Q: What does GGA-PBEsol give for tetragonal NaBaAgGeSe₄ in No. 82 (at the lattice parameters of NaBaAgSnSe₄)?
A: The lowest optical phonon frequency at Γ (imaginary shown as negative) is 32.29 cm⁻¹.

Q: What does r²SCAN give for hexagonal BeZn₂STe₂ in No. 186?
A: The lowest optical phonon frequency at Γ (imaginary shown as negative) is 30.77 cm⁻¹.